Computed values

Formula & Space group & Method & Result \\
\hline
UO & Fm-3m & HSE & unit cell volume 116.5 Å³; number of atoms in the cell 8 \\
PbGe$_{3}$Si & #44 & r²SCAN & unit cell volume (Z = 4) 509.0 Å³; volume per atom 25.45 Å³ \\
V$_{2}$Ni intermetallic & #69 & HSE & unit cell volume (12 atoms) 143.9 Å³; volume per atom 11.99 Å³ \\
NaBCl$_{4}$ & #63 & GGA-PBEsol & unit cell volume (24 atoms) 576.8 Å³; volume per atom 24.03 Å³ \\
SrLaAuSTe$_{2}$ & #63 & r²SCAN & unit cell volume (Z = 4) 706.4 Å³ \\
calcium titanium tin oxide CaTi$_{2}$SnO$_{6}$ & #31 & HSE & unit cell volume 238.0 Å³; number of atoms in the cell 20 \\
In$_{2}$Sb$_{2}$S$_{3}$Te$_{3}$ & #8 & PET-OMat-S (machine-learned potential) & unit cell volume 622.6 Å³; number of formula units Z 2 \\
cesium rubidium nickel fluoride Cs$_{2}$RbNiF$_{6}$ & #12 & PBE+U & unit cell volume 400.0 Å³; number of atoms in the cell 20 \\
barium titanium tin oxide Ba$_{2}$TiSnO$_{6}$ & #225 & r²SCAN & unit cell volume (40 atoms) 536.1 Å³ \\
La$_{3}$SeS$_{2}$ & #164 & HSE & unit cell volume (6 atoms) 156.5 Å³ \\
Ca4PtSn3 & P4/mmm & GGA-PBEsol & unit cell volume 201.3 Å³; number of formula units Z 1 \\
calcium scandium oxide Ca$_{2}$Sc$_{2}$O$_{5}$ & #123 & rigid-ion Morse (force field) & unit cell volume (9 atoms) 124.8 Å³ \\